Computed values

1. monoclinic ordered Hf0.5Ti0.5O2 [No. 13]: DFT (r2SCAN) unit cell volume (36 atoms) 397.8 Å³
2. rhombohedral cadmium hafnate (CdHfO3) [No. 148]: hybrid DFT (HSE06) unit cell volume (hexagonal axes, 30 atoms) 395.5 Å³
3. AgCoO2 [R-3m]: PBE+U unit-cell volume (hexagonal axes, 12 atoms) 134.5 Å³, volume per atom 11.21 Å³
4. TiWAl10 [P312]: DFT (PBE) unit cell volume 190.1 Å³, number of atoms in the cell 12
5. NaAuS [Fddd]: r2SCAN+rVV10 unit cell volume 1068 Å³, number of atoms in the cell 48
6. tetragonal Ga2AlP3 [No. 119]: MACE-MPA-0 (machine-learned potential) volume of the unit cell 250.1 Å³, number of formula units Z 2
7. tetragonal zinc indium selenide (ZnIn2Se4) [No. 111]: DFT (PBEsol) volume of the conventional unit cell (Z = 1) 185.6 Å³, volume per atom 26.52 Å³
8. orthorhombic HgZn2S3 [No. 36]: PET-OMAD-S (machine-learned potential) volume of the conventional unit cell (Z = 4) 505.1 Å³
9. cubic ScNi4Zn [No. 216]: SevenNet-l3i5 (machine-learned potential) unit cell volume 308.5 Å³, number of atoms in the cell 24
10. trigonal Ta5NbC6 [No. 164]: PET-MAD-S 1.6 (machine-learned potential) volume of the conventional unit cell 133.6 Å³, number of formula units Z 1
11. orthorhombic YCo2AlC [No. 63]: DFT (r2SCAN) unit cell volume 271.8 Å³, number of formula units Z 4, volume per atom 13.59 Å³
12. BaMn2Ge2 [I4/mmm]: DFT (r2SCAN) unit cell volume 219.4 Å³, number of formula units Z 2, volume per atom 21.94 Å³